Computed values

crystal  space group  system  theory  remark  result
tetragonal Ba$_8$Bi$_4$OF$_2$  I4/mmm, #139  -  r2SCAN and r2SCAN+rVV10  has imaginary modes  ε$_∞$ 8.28; index of refraction 2.88; birefringence 0.169; normal-incidence reflectance below the band gap 0.234; electronic polarisability 88.6 Å³ per formula unit; highest infrared-active longitudinal optical mode frequency 281 cm⁻¹
La3Zn3SbSi2O14  P321  -  DFT-HSE06  -  ε$_∞$ 3.40; index of refraction 1.84; birefringence 0.007; normal-incidence reflectance below the band gap 0.088; electronic polarisability 32.4 Å³ per formula unit
orthorhombic Sr$_2$Ta$_2$O$_7$ (strontium pyrotantalate)  Cmc2$_1$, #36  -  DFT-r2SCAN  -  ε$_∞$ 4.12; index of refraction 2.03; birefringence 0.082; normal-incidence reflectance below the band gap 0.116; electronic polarisability 18.7 Å³ per formula unit; highest infrared-active longitudinal optical mode frequency 879 cm⁻¹
orthorhombic NiMoO$_4$ (nickel molybdate)  Cmcm, #63  -  r2SCAN+U and HSE06  -  ε$_∞$ 3.88; ε$_{ion}$ 3.03; index of refraction 1.97; birefringence 0.099; normal-incidence reflectance below the band gap 0.107; electronic polarisability 8.89 Å³ per formula unit
powellite (calcium molybdate)  -  lattice parameters and atomic positions from r2SCAN+rVV10  DFT-r2SCAN  -  ε$_∞$ 3.80
rhombohedral CdGa$_{12}$P$_{12}$S  R3, #146  -  r2SCANh  -  ε$_∞$ 8.69; lowest optical phonon frequency at Γ 74 cm⁻¹; highest optical phonon frequency for q → 0 including the nonanalytic term 406 cm⁻¹
orthorhombic MnIn$_2$TeO$_8$  Cmmm, #65  -  r2SCAN+U and HSE06  -  ε$_∞$ 4.90; ε$_{ion}$ 10.2; index of refraction 2.21; birefringence 0.416; normal-incidence reflectance below the band gap 0.143; electronic polarisability 19.0 Å³ per formula unit
orthorhombic OsGa$_2$  Fddd, #70  -  DFT-HSE06  -  ε$_∞$ 19.9; index of refraction 4.46; birefringence 0.497; normal-incidence reflectance below the band gap 0.402; electronic polarisability 8.73 Å³ per formula unit
Sr2GaNbO6  I4/m  -  DFT-r2SCAN  -  ε$_∞$ 4.40; ε$_{ion}$ 25.4; index of refraction 2.10; birefringence 0.008; normal-incidence reflectance below the band gap 0.125; electronic polarisability 15.5 Å³ per formula unit
monoclinic Ga$_4$SnO$_8$  C2/m, #12  -  DFT-r2SCAN  -  ε$_∞$ 3.64; ε$_{ion}$ 6.04; index of refraction 1.91; birefringence 0.079; normal-incidence reflectance below the band gap 0.097; electronic polarisability 16.8 Å³ per formula unit
orthorhombic NaScCl$_4$  Pbcn, #60  -  DFT-HSE06  -  ε$_∞$ 2.85; index of refraction 1.69; birefringence 0.049; normal-incidence reflectance below the band gap 0.065; electronic polarisability 13.5 Å³ per formula unit
beta-MnTe$_2$O$_5$  -  -  DFT-HSE06  -  ε$_∞$ 4.11; index of refraction 2.03; birefringence 0.064; normal-incidence reflectance below the band gap 0.115; electronic polarisability 15.1 Å³ per formula unit
monoclinic Sr$_2$CaF$_7$  C2/m, #12  -  DFT-HSE06  -  ε$_∞$ 2.74; index of refraction 1.65; birefringence 0.401; normal-incidence reflectance below the band gap 0.061; electronic polarisability 12.3 Å³ per formula unit
MnSiN2  Pna21  -  r2SCAN and HSE06  -  ε$_∞$ 5.09; ε$_{ion}$ 4.71; index of refraction 2.26; birefringence 0.019; normal-incidence reflectance below the band gap 0.149; electronic polarisability 5.90 Å³ per formula unit
Ba4TeSeS2  P2/m  -  r2SCAN and r2SCAN+rVV10  -  ε$_∞$ 4.82; ε$_{ion}$ 7.89; index of refraction 2.19; birefringence 0.010; normal-incidence reflectance below the band gap 0.140; electronic polarisability 38.5 Å³ per formula unit
monoclinic SrZnTi$_2$O$_6$  C2/c, #15  -  DFT-r2SCAN  -  ε$_∞$ 3.74; ε$_{ion}$ 8.76; index of refraction 1.93; birefringence 0.058; normal-incidence reflectance below the band gap 0.101; electronic polarisability 16.5 Å³ per formula unit